Within r2SCAN+rVV10, Ca4La2CTe5 in P-3m1 is found to have a volume of the conventional unit cell of 359.3 Å³ and a number of formula units Z of 1. Within DFT (r2SCAN), Fe3Ni in Cmmm is found to have a volume of the conventional unit cell of 91.88 Å³ and a number of formula units Z of 2. Within PET-OMAD-S (machine-learned potential), Cu2HgSnSe2Te2 in C2 is found to have a volume of the conventional unit cell (Z = 2) of 427.7 Å³ and a volume per atom of 26.73 Å³. Cs4Ca2Cl4IBr3 in Amm2 was studied in DFT (PBEsol), where its volume of the conventional unit cell equals 1042 Å³ and its number of atoms in the cell equals 28.